## Rb$_3$AsSe$_4$ [I-43m]
hybrid DFT (HSE06) results
theoretical band gap E$_g$: 2.31 eV